compound	space group	functional	result
orthorhombic BaBr<sub>2</sub>	-	r2SCAN+rVV10	conventional cell volume 402.8 Å³; number of formula units Z 4; volume per atom 33.57 Å³
Cs<sub>5</sub>La<sub>12</sub>Ga<sub>18</sub>Ge<sub>10</sub>	#25	r2SCAN+rVV10	conventional cell volume (45 atoms) 1330 Å³
PbVO<sub>3</sub>	#87	r2SCAN+U	conventional cell volume 573.2 Å³; number of formula units Z 8; volume per atom 14.33 Å³
WSeTe	P-6m2	PET-OMat-S+D3(BJ) (machine-learned potential)	conventional cell volume 132.6 Å³; number of formula units Z 2